Simulation summary

When Sb-121 Moessbauer spectrometry of Au3 Sb4 Sc3 [I-43d] is calculated with r²SCAN, the Sb IS vs. InSb is 0.21 mm/s, the eQV_zz(Sb) is 8.23 mm/s, the Vzz(Sb) is -18.8 ×10²¹ V/m² and the asymmetry parameter of the electric field gradient at Sb is 0.00.
We ran r²SCAN on CoRhCuGe [F-43m] and found that its unscreened intraband plasma energy is 4.88 eV, its lowest plasmon energy is 19.56 eV, its −ε′/ε″ (633 nm) is 0.22, its solar absorptance of an opaque sample is 38 %, its VLT (10 nm film) is 29 % and its interband ε2 averaged over 800–2500 nm is 42.
We ran r²SCAN+rVV10 on Fe1 Te1 [I-4m2] (remark: the magnetic order is undecided) and found that its net magnetization is 0.00 μB per atom.
We ran r²SCAN+U on Bi2 Cr1 In1 O6 [P21/c] and found that its electron effective mass at 11° from [10−1] is 1.3 m0 and its electron mass transverse to that direction is 0.56 m0.
When Ag1 Al1 S4 Zn2 [I-42m] is calculated with r²SCAN, the rms atomic displacement of silver per Cartesian direction at 0 K is 0.051 angstrom, the rms atomic displacement of zinc per Cartesian direction at 0 K is 0.049 angstrom, the rms atomic displacement of aluminum per Cartesian direction at 0 K is 0.051 angstrom and the rms atomic displacement of sulfur per Cartesian direction at 0 K is 0.051 angstrom.
When tetragonal W2B (001) on Ruddlesden-Popper Ba2ZrS4 (001) is calculated with r²SCAN+rVV10 (remark: this method failed a lab check: work of separation), the W_sep is 1.72 J/m^2.
When Ga2 Ni2 Y1 [I4/mmm] is calculated with r²SCAN, the Im ε_inter at ħω = 3 eV is 9.1 and the Im ε_inter at ħω = 5 eV is 9.0.
We ran r²SCAN on Ir3 La3 Si1 [C2/m] and found that its volume-normalised absorption cross-section of a small spherical particle in water over 400–700 nm is 13 μm²/μm³ and its volume-normalised absorption cross-section of a small spherical particle in water over 700–1350 nm is 4.8 μm²/μm³.
When Ag2 Al1 Zn1 [P4/mmm] is calculated with r²SCAN, the Im ε_inter at ħω = 0.5 eV is 14, the Im ε_inter at ħω = 0.75 eV is 20, the Im ε_inter at ħω = 1 eV is 5.5, the Im ε_inter at ħω = 1.25 eV is 8.8, the Im ε_inter at ħω = 1.5 eV is 23 and the Im ε_inter at ħω = 2 eV is 25.
When La2InSn2 [P4/mbm] is calculated with r²SCAN, the shear modulus is 26.2 GPa, the Young's modulus (Y) is 67.5 GPa, the Poisson's ratio (μ) is 0.29, the density is 6.85 g/cc, the hydrostatic bulk modulus is 52.1 GPa and the A^U is 1.3.
When YSc3Rh [Pmmn] is calculated with r²SCAN, the reflection dip wavelength λ_dip is 440 nm and the dip reflectance is 42 %.
We ran r²SCAN on Au4 Cu1 [I4/mmm] and found that its mean atomic volume is 16.4 Å³ per atom.
We ran r²SCAN on Rh9 Ru1 V2 [P4/mmm] and found that its Vzz(V) is -0.46 ×10²¹ V/m², its asymmetry parameter of the electric field gradient at V is 0.00, its V NQCC (absolute value) is 0.574 MHz, its maximum vanadium nuclear quadrupole resonance (NQR) frequency is 0.123 MHz, its Vzz(Ru) is -0.98 ×10²¹ V/m² and its asymmetry parameter of the electric field gradient at Ru is 0.00.
When Ga1 Zn3 [P-1] is calculated with HISS, the mean atomic volume is 15.8 Å³ per atom.
We ran r²SCAN+U on BaCoNb2O8 [P-1] (at 600 K) and found that its phonon frequency below which 50% of the heat is carried for a grain size of 100 nm is 78 cm-1 and its phonon frequency below which 90% of the heat is carried for a grain size of 100 nm is 632 cm-1.
When Ga1 Li1 Mg2 [Fm-3m] is calculated with r²SCAN, the bulk elastic modulus is 45 GPa.